NbRhIr<sub>2</sub> intermetallic [P4/mmm] by DFT-HSE06 → elastic Debye temperature 488.2 K
calcium tin sulfide (CaSn<sub>2</sub>S<sub>3</sub>) [P-3m1] by DFT-PBEsol → elastic Debye temperature 320.0 K
NbMo<sub>2</sub>Ge<sub>2</sub>Si<sub>4</sub> [Fmm2] by DFT-r2SCAN → elastic Debye temperature 633.0 K
ScAgIn intermetallic [Amm2] by PET-OMat-S (machine-learned potential) → elastic Debye temperature 261.6 K
InAl<sub>4</sub>As<sub>3</sub>Sb<sub>2</sub> [C2] by PET-OMat-S (machine-learned potential) → elastic Debye temperature 300.7 K
In<sub>7</sub>AsSb<sub>6</sub> [R3m] by DFT-PBEsol → elastic Debye temperature 198.0 K
Ga<sub>3</sub>AlP<sub>2</sub>Sb<sub>2</sub> [P3m1] by DFT-HSE06 → elastic Debye temperature 338.3 K
Nb4P2BN [P-3m1], 1 + 1 superlattice by PET-OMat-S (machine-learned potential) → elastic Debye temperature 534.6 K